Calculated properties

When Pt3Mg (space group Cmmm) is calculated with PET-OMat-S (machine-learned potential), the conventional cell volume (Z = 2) is 124.9 Å³.

When HfIrSiTe6 (space group R-3m) is calculated with r2SCAN+rVV10, the conventional cell volume (hexagonal axes, Z = 6) is 1509 Å³.